r2SCAN with HSE06 band edges gives the Ge_{Ca} defect in titanite-type CaGe2O5 in C2/c (remark: further charges may be stable) a charge-state transition level (2+/0) referenced to the VBM of 1.76 eV and a charge-state transition level (2+/0) under the CBM of 2.86 eV.